DFT results

Crystal	Space group	Functional	Result
AuInBr4	C2/m	LDA	unit cell volume (12 atoms) 323.3 Å³
Ta4CN	P21/c	r2SCAN+rVV10	cell volume (12 atoms) 160.9 Å³
KNa2NiO2	I4/mmm	r²SCAN	volume of the conventional unit cell 193.9 Å³; number of formula units Z 2; volume per atom 16.16 Å³
TaW	Fd-3m	EAM (force field)	cell volume V 268.2 Å³; number of formula units Z 8; volume per atom 16.76 Å³